Simulation summary

Within DFT (r2SCAN), La8Rh2IrPt (P2/m) is found to have an Ir 5d electron count per atom (filled states) of 7.9, a band center ε_5d − EF of occupied Ir states of -3.07 eV, a Pt 5d electron count per atom (filled states) of 8.8 and a band center ε_5d − EF of occupied Pt states of -4.07 eV.

Pd3S (001) (Cmcm) on ZrSe3 (001) (P21/m) was studied in r2SCAN+rVV10, where its d_min (film–substrate) equals 2.43 Å.

Ca6PdPt2 (Immm) was studied in DFT (r2SCAN), where its real relative permittivity (n² − k²) at 633 nm equals -11 and its dielectric loss factor ε″ at 633 nm wavelength equals 16.

Measurements on S (native sulfur, Fddd) find a band gap of 2.6 eV (approximate). Within GW (G₀W₀@r2SCAN), rhombohedral S (R-3) is found to have a calculated band gap Eg of 4.15 eV.

Within DFT-LDA, MgCO3 (P321) is found to have a calculated maximum bandgap in the neighbourhood of the Fermi energy of 4.744 eV and a calculated HOMO-LUMO gap of 4.744 eV.

CaGe4O9 (001) (C2) (outermost layer O, subsurface GeO2 and Ge, from the bulk band edges) was studied in hybrid DFT (HSE06), where its surface electron affinity equals 4.20 eV.

Within r2SCAN+rVV10 with HSE06 band edges, GdScO3 (001) (Pnma) on an AlInP2 (100) (P-4m2) [zincblende (110)] substrate (remark: 4f levels left out) is found to have a ΔEv (GdScO3 relative to AlInP2) of -2.30 eV and a ΔEc (GdScO3 relative to AlInP2) of 1.79 eV.

Within DFT (r2SCAN), WCo2Ni (I4/mmm) is found to have a real relative permittivity (n² − k²) at 633 nm of 17 and a dielectric loss factor ε″ at 633 nm wavelength of 29.